Simulation summary

r2SCAN shifted to the HSE06 gap gives SnNa$_{2}$GeO$_{4}$ (space group Pmn2$_{1}$) a refractive index at 589 nm for light polarized along a of 2.09, a refractive index n along [010] at λ = 589 nm of 1.90 and a refractive index at 589 nm for light polarized along c of 1.93.

r2SCAN+U shifted to the HSE06 gap predicts that Li$_{3}$Ni$_{2}$C$_{4}$O$_{12}$ (space group P1) has a 589 nm refractive index along an indicatrix axis inclined at 40° to b of 1.53, a refractive index n at 30° from [100] (λ = 589 nm) of 1.72 and a refractive index n for 589 nm light polarised at 30° to the c axis of 2.48.

r2SCAN shifted to the HSE06 gap gives TlOsP$_{2}$O$_{8}$ (space group P-3) a n$_{o}$(589 nm) of 2.17 and a refractive index at 589 nm for light polarized along c of 2.10.

r2SCAN+rVV10 shifted to the HSE06 gap gives PaLaSr$_{2}$S$_{6}$ (space group R3) a n$_{o}$(589 nm) of 2.41 and a refractive index at 589 nm for light polarized along c of 2.40.

r2SCAN shifted to the HSE06 gap gives BaGe(BO3)2 (space group R-3) a n$_{o}$(589 nm) of 1.76 and a refractive index at 589 nm for light polarized along c of 1.70.

r2SCAN shifted to the HSE06 gap predicts that TiRaTeO$_{6}$ (space group P-31c) has a n$_{o}$(589 nm) of 1.96 and a refractive index at 589 nm for light polarized along c of 1.88.

r2SCAN+rVV10 shifted to the HSE06 gap gives Cs4CuAuP2 (space group C2/m) a refractive index n along [010] at λ = 589 nm of 2.56, a refractive index at 589 nm for light polarized along a of 2.95 and a refractive index at 589 nm for light polarized along c of 3.60.

r2SCAN shifted to the HSE06 gap predicts that RbHgGaF6 (space group P312) has a n$_{o}$(589 nm) of 1.47 and a refractive index at 589 nm for light polarized along c of 1.44.

r2SCAN+rVV10 shifted to the HSE06 gap predicts that C4H5O3F3 (space group P-1) has a 589 nm refractive index along an indicatrix axis inclined at 43° to b of 1.43, a refractive index n at 13° from [100] (λ = 589 nm) of 1.51 and a refractive index n for 589 nm light polarised at 43° to the c axis of 1.57.

r2SCAN shifted to the HSE06 gap gives Ti9SnO20 (space group C2/m) a refractive index n for 589 nm light polarised at 25° to the c axis of 2.41, a refractive index n along [010] at λ = 589 nm of 2.43 and a refractive index n at 29° from [100] (λ = 589 nm) of 2.61.